compound & space group & expt. & theory & result \\
\hline
cubic Rb$_{2}$LiMoF$_{6}$ & Fm$\bar{3}$m, #225 & - & r2SCAN+U & volumetric mass density 4.44 g/cm^3 \\
rhombohedral LiTmAg$_{3}$Al & R3m, #160 & - & DFT (r2SCAN) & volumetric mass density 7.71 g/cm^3; ΔE vs. competing phases 39 meV atom⁻¹; electronic DOS g(E$_{F}$) 0.24 per eV per atom \\
Yb3LuMg3Al & R-3m & - & DFT (r2SCAN) & volumetric mass density 6.27 g/cm^3; ΔE vs. competing phases 31 meV atom⁻¹; cohesive energy per atom 2.55 eV per atom; electronic DOS g(E$_{F}$) 0.82 per eV per atom \\
Ru2VGa & Fm-3m & - & DFT (r2SCAN) & volumetric mass density 10.06 g/cm^3; cohesive energy per atom 5.58 eV per atom; electronic DOS g(E$_{F}$) 0.134 per eV per atom \\
orthorhombic vanadium antimonide & Cmcm, #63 & - & DFT (r2SCAN) & volumetric mass density 6.82 g/cm^3; ΔE vs. competing phases -36 meV atom⁻¹; cohesive energy per atom 3.88 eV per atom; electronic DOS g(E$_{F}$) 0.18 per eV per atom \\
cubic Nb$_{3}$Co$_{3}$Sb$_{4}$ & I$\bar{4}$3d, #220 & - & r2SCAN+rVV10 & volumetric mass density 9.13 g/cm^3; ΔE vs. competing phases 234 meV atom⁻¹; cohesive energy per atom 4.78 eV per atom \\
rhombohedral K$_{3}$AgCl$_{4}$ & R3m, #160 & - & r2SCAN+rVV10 & volumetric mass density 2.61 g/cm^3; ΔE vs. competing phases 46 meV atom⁻¹; cohesive energy per atom 3.24 eV per atom \\
tetragonal zirconium germanate & I4$_{1}$/a, #88 & - & DFT (r2SCAN) & volumetric mass density 6.02 g/cm^3; ΔE vs. competing phases -15 meV atom⁻¹; cohesive energy per atom 6.29 eV per atom \\
cubic ordered Sr$_{0.25}$Ca$_{0.75}$Bi & Pm$\bar{3}$m, #221 & - & DFT (r2SCAN) & volumetric mass density 6.02 g/cm^3; ΔE vs. competing phases 288 meV atom⁻¹; cohesive energy per atom 2.82 eV per atom; electronic DOS g(E$_{F}$) 1.52 per eV per atom \\
tetragonal BeAl$_{2}$Se$_{4}$ & I$\bar{4}$, #82 & - & DFT (PBE) & volumetric mass density 3.94 g/cm^3; ΔE vs. competing phases 9 meV atom⁻¹; cohesive energy per atom 3.85 eV per atom \\
stannite Cu2HgSiTe4 & I-42m & density 6.5416 g/cm³ (tetragonal, calculated from X-ray cell) & r2SCAN+rVV10 & volumetric mass density 6.53 g/cm^3; ΔE vs. competing phases -5 meV atom⁻¹; cohesive energy per atom 3.11 eV per atom \\
cubic platinum(II) iodide & Im$\bar{3}$m, #229 & PtI2 (P21/c): density 7.65 g/cm³; PtI2 (phase not stated): cohesive energy 2.87 eV per atom (heats of formation) & r2SCAN+rVV10 & volumetric mass density 6.86 g/cm^3; cohesive energy per atom 3.06 eV per atom \\